Q: What does HSE06 + SOC give for hole carriers in CaSrAs2 [P-62m]?
A: The absolute Seebeck coefficient S(T = 300 K) at doping level N = 1e+18 cm⁻³ is 406 μV K⁻¹, the absolute Seebeck coefficient S(T = 300 K) at doping level N = 1e+19 cm⁻³ is 216 μV K⁻¹, the absolute Seebeck coefficient S(T = 300 K) at doping level N = 1e+20 cm⁻³ is 75 μV K⁻¹ and the absolute Seebeck coefficient S(T = 300 K) at doping level N = 1e+21 cm⁻³ is 30 μV K⁻¹.

Task: estimate the DFT-r2SCAN result for Ga6Y [P4/nbm].
Answer: energy width ΔE of the hyperbolic window 0.00 eV and mean interband ε″ (800–2500 nm) 42

Task: estimate the DFT-HSE06 result for a Ta–La defect pair (TaHf–LaHf) in ferroelectric orthorhombic hafnium dioxide.
Answer: metastable E(-2/-1) - E_VBM 5.29 eV, metastable E_CBM - E(-2/-1) 0.79 eV, metastable E(-3/-2) - E_VBM 5.23 eV and metastable E_CBM - E(-3/-2) 0.85 eV

Q: What does HSE06 + SOC give for BiInPd2Hf2 [I-42d]?
A: The intrinsic Seebeck coefficient along the a axis at 300 K is -245 μV K⁻¹, the intrinsic Seebeck coefficient along the a axis at 600 K is -93 μV K⁻¹, the intrinsic Seebeck coefficient along the a axis at 900 K is -63 μV K⁻¹, the thermopower S (undoped, c direction, 300 K) is -56 μV K⁻¹, the thermopower S (undoped, c direction, 600 K) is -74 μV K⁻¹ and the thermopower S (undoped, c direction, 900 K) is -52 μV K⁻¹.

Task: estimate the DFT-r2SCAN result for InRh5Y6 [Immm].
Answer: energy width ΔE of the hyperbolic window 0.00 eV and mean interband ε″ (800–2500 nm) 26

Task: estimate the DFT (LDA) result for PtSBr2 [P2_1/m].
Answer: wavenumber of the lowest-lying optical phonon at the Brillouin zone centre (negative if imaginary) 48.42 cm^-1

Q: What does r2SCAN+rVV10 give for ZnRb2GeS4 [Fddd]?
A: The occupation n_4p per Ge atom is 2.3, the occupation n_3p per S atom is 4.9 and the centroid of the occupied S 3p PDOS (E_VBM = 0) is -1.56 eV.

Task: estimate the DFT-r2SCAN result for YSc2Ag [Pnma].
Answer: DOS at the Fermi level 0.78 per eV per atom

Task: estimate the r2SCAN+U result for NiBaO2 [Cmcm] (temp. 600 K).
Answer: median phonon MFP for thermal transport 4.1 nm, median heat-carrier speed 3.0 km s⁻¹ and median lifetime of heat-carrying phonons 1.1 ps

Task: estimate the r2SCAN + SOC result for electrons in Ba3MgNb2O9 [P-3m1].
Answer: absolute Seebeck coefficient S(T = 300 K) at doping level N = 1e+18 cm⁻³ -519 μV K⁻¹, absolute Seebeck coefficient S(T = 300 K) at doping level N = 1e+19 cm⁻³ -328 μV K⁻¹, absolute Seebeck coefficient S(T = 300 K) at doping level N = 1e+20 cm⁻³ -184 μV K⁻¹ and absolute Seebeck coefficient S(T = 300 K) at doping level N = 1e+21 cm⁻³ -104 μV K⁻¹

Q: What does r2SCAN+U give for KGe2V3O9 [P6_3/mmc]?
A: The net spin moment is 0.0 Bohr magnetons per atom.

Q: What does DFT-r2SCAN give for RbCdCO3F [P-6m2]?
A: The mean net atomic charge of Rb from Bader analysis is 0.89 e, the mean net atomic charge of Cd from Bader analysis is 1.44 e, the mean net atomic charge of C from Bader analysis is 2.35 e, the mean net atomic charge of O from Bader analysis is -1.29 e and the mean net atomic charge of F from Bader analysis is -0.80 e.

Task: estimate the DFT-r2SCAN result for CsB2C12 [P6/m].
Answer: net spin moment 0.0 Bohr magnetons per atom

Q: What does r2SCAN+rVV10 with HSE06 band edges give for a cubic ZrMo2 (111)/trigonal hafnium disulfide (0001) Schottky contact (remark: this method failed a lab check: a barrier's change between two metals on one substrate)?
A: The φBn is 0.27 eV and the φBp is 1.57 eV.

Q: What does DFT-HSE06 give for V4Ga2O9 [P-3c1]?
A: The calculated min. direct gap is 2.43 eV.

Q: What does DFT-r2SCAN give for RbSeO2Cl [P2_1/m]?
A: The Vzz(Rb) is -1.38 ×10²¹ V/m², the asymmetry parameter of the electric field gradient at Rb is 0.04, the abs(CQ) for Rb is 4.46 MHz, the highest nuclear quadrupole resonance frequency of rubidium is 2.23 MHz, the Vzz(Se) is -33.8 ×10²¹ V/m² and the asymmetry parameter of the electric field gradient at Se is 0.69.

Q: What does DFT-r2SCAN give for BiSrSbO6 [P-31c]?
A: The max. phonon frequency is 651 cm^-1, the maximum longitudinal phonon frequency at the Gamma point is 649 cm^-1, the average phonon frequency is 345 cm^-1, the Debye temperature from the mean phonon frequency is 662 K, the largest phonon DOS gap is 91 cm^-1 and the ZPVE is 64.2 meV per atom.

Task: estimate the r2SCANh result for ZnBa2Sb2 [Ibam].
Answer: net spin moment 0.0 Bohr magnetons per atom

Task: estimate the rVV10 result for C6H5BrN2 [P-1] (at 1 GPa) (remark: doubtful).
Answer: electron band mass 3.39 m₀

Q: What does DFT-r2SCAN give for N substituting for C (NC) (site 1 of 8) in NbSi3C4 [Pm] (1/16 substitution)?
A: The density of electronic states g(E) within roughly 0.4 eV on either side of the Fermi level is 0.214 states/eV per atom.

Task: estimate the DD-RSH-CAM result for an Er-on-Ge antisite defect in Er₂Ge₂O₇ (erbium pyrogermanate) [#92] (remark: further charges may be stable; 4f levels left out).
Answer: E(-1/0) - E_VBM 2.85 eV and E_CBM - E(-1/0) 4.71 eV

Task: estimate the DFT-r2SCAN result for the 193Ir Mössbauer spectrum of IrRhV [Cmcm].
Answer: isomeric shift of iridium referred to Ir metal 1.17 mm/s

Q: What does r2SCAN with HSE06 band edges give for Au3In on Si(111) (remark: this method failed its lab check)?
A: The φBn is 0.78 eV and the φBp is 0.34 eV.

Task: estimate the DFT-PBEsol result for Fe3Co2Ni7 [C2] (+2% biaxial strain in the (001) plane).
Answer: maximum first-shell bond length around nickel 2.528 Å and ε⊥ (normal to the (001) plane) -1.058 %